PBE gives tetragonal BaTiO3 (P4mm) a cell volume (Z = 1) of 66.65 Å³.

PBEsol predicts that NiCo3Mn4 (P4/mmm) has a volume of the conventional unit cell (8 atoms) of 90.36 Å³ and a volume per atom of 11.30 Å³.

r2SCAN gives LiAu9 (Pmmm) a cell volume (Z = 1) of 171.9 Å³.

r2SCAN predicts that CuY3O5 (C2/m) has a volume of the conventional unit cell of 2102 Å³ and a number of atoms in the cell of 144.

r2SCAN predicts that caustic soda (Pmn2_1) has a unit-cell volume of 69.66 Å³ and a number of atoms in the cell of 6.

r2SCAN gives ReO3-type calcium zirconium hexafluoride a unit cell volume (32 atoms) of 621.1 Å³.

GAM gives Ir4MnGe6 (I-42m) (remark: not the ground state) a unit cell volume of 392.9 Å³ and a number of atoms in the cell of 22.

PBE gives InAu (Fm-3m) a unit-cell volume of 190.0 Å³ and a number of atoms in the cell of 8.

PET-OMat-S (machine-learned potential) gives Zn6S5Te (Cm) a volume of the unit cell of 519.7 Å³ and a number of formula units Z of 2.

HSE06 predicts that Hf2NbAlC4 (Pmmm) has a volume of the conventional unit cell of 92.35 Å³ and a number of atoms in the cell of 8.

SCAN predicts that wurtzite BeSe (P63mc) has a unit-cell volume (4 atoms) of 68.75 Å³ and a volume per atom of 17.19 Å³.

PBE predicts that orthorhombic sodium borofluoride has a conventional cell volume (Z = 4) of 307.7 Å³.

PBEsol predicts that Ag2Ti (P4/nmm) has a volume of the unit cell (Z = 2) of 99.78 Å³.

BLYP gives Al2WTi3 (P4/mmm) a unit cell volume of 100.6 Å³ and a number of formula units Z of 1.

MACE-MPA-0 (machine-learned potential) gives Sn2Pb3Se2Te3 (C2) a unit cell volume (20 atoms) of 648.4 Å³.

HSE06 predicts that HfZr2SiO8 (I-42m) has a volume of the conventional unit cell (Z = 2) of 254.6 Å³.

LDA gives MgSnPBi (I2_12_12_1) a volume of the conventional unit cell (16 atoms) of 464.9 Å³.

r2SCAN+rVV10 predicts that WO3 (P4/nmm) has a unit cell volume (8 atoms) of 110.7 Å³ and a volume per atom of 13.84 Å³.

PBE predicts that In2BP3 (I-4m2) has a unit-cell volume of 248.5 Å³, a number of atoms in the cell of 12 and a volume per atom of 20.71 Å³.

r2SCAN predicts that TaBiSn2O6 (Amm2) has a unit-cell volume of 328.5 Å³ and a number of formula units Z of 2.

PET-OMAD-S (machine-learned potential) predicts that Nb3Cu2S6Te (Amm2) has a volume of the unit cell (Z = 2) of 438.2 Å³ and a volume per atom of 18.26 Å³.

r2SCAN gives Pd4Mg2Y3 (C2/m) a volume of the conventional unit cell (18 atoms) of 382.5 Å³.

B3LYP predicts that alpha-Ga2O3 (R-3c) has a volume of the conventional unit cell (hexagonal axes) of 296.7 Å³ and a number of atoms in the cell of 30.

r2SCAN predicts that Ca3Si8P14 (P2_1/c) has a volume of the conventional unit cell (50 atoms) of 1032 Å³ and a volume per atom of 20.64 Å³.